| compound | symmetry | theory | result |
|---|---|---|---|
| GeSi4C5 | I-4 | PET-MAD-S 1.6 (machine-learned potential) | unit cell volume 213.1 Å³; number of formula units Z 2; volume per atom 10.66 Å³ |
| Tl2SnF6 | No. 164 | r2SCAN | unit cell volume 151.7 Å³; number of formula units Z 1 |
| Cs3NaS2 | No. 115 | r2SCAN | unit cell volume 245.6 Å³; number of formula units Z 1 |
| LaAl2Ge2 | No. 164 | PBEsol | unit cell volume 110.0 Å³; number of atoms in the cell 5 |
| C42H24N16Se2 | P-1 | LDA | unit cell volume 854.1 Å³; number of formula units Z 1 |
| NaCuTe | No. 129 | r²SCAN+rVV10 | unit cell volume (6 atoms) 132.4 Å³ |
| Pr11Mn4Hg9 | No. 65 | PBE | unit cell volume (Z = 2) 1280 Å³ |
| FeZn8 | No. 71 | r2SCAN | unit cell volume 249.5 Å³; number of formula units Z 2 |
| B2 CoAl | - | PBEsol | unit cell volume (Z = 1) 22.49 Å³ |
| Tm6Ni2Hg | No. 71 | r2SCAN | unit cell volume (36 atoms) 845.3 Å³ |
| La2AuSe | No. 63 | r²SCAN+rVV10 | unit cell volume 448.3 Å³; number of atoms in the cell 16 |
| VFeCoPd | No. 47 | PET-OMat-S (machine-learned potential) | unit cell volume (4 atoms) 50.30 Å³ |
| Ac4NiMn3O12 | No. 148 | r²SCAN+U | unit cell volume (hexagonal axes, Z = 3) 742.8 Å³ |
| In2O3 | R-3 | PBEsol | unit cell volume (hexagonal axes, 30 atoms) 405.7 Å³ |
| LiScSi | No. 189 | r2SCAN | unit cell volume (9 atoms) 153.7 Å³ |
| FePd | R-3m | SevenNet-l3i5 (machine-learned potential) | unit cell volume (hexagonal axes) 84.60 Å³; number of atoms in the cell 6 |
| Cd2Mg2SSe3 | No. 38 | PBEsol | unit cell volume 418.9 Å³; number of formula units Z 2 |
| TaMoPt2Al4 | Pmmm | PBEsol | unit cell volume (8 atoms) 120.6 Å³; volume per atom 15.07 Å³ |
| PdNiSi2 | No. 31 | PBEsol | unit cell volume (8 atoms) 106.0 Å³ |
| TlNbS2 | No. 194 | r2SCAN | unit cell volume (8 atoms) 166.6 Å³ |
| ordered inverse spinel Zn2TiO4 | - | HSE06 | unit cell volume (28 atoms) 304.4 Å³ |
| Ta4NiCo | No. 97 | EAM (force field) | unit cell volume (12 atoms) 187.0 Å³; volume per atom 15.58 Å³ |
| CuAl | No. 59 | MACE-MPA-0 (machine-learned potential) | unit cell volume 54.43 Å³; number of atoms in the cell 4 |
| VRu2 | No. 71 | PBEsol | unit cell volume (6 atoms) 79.78 Å³ |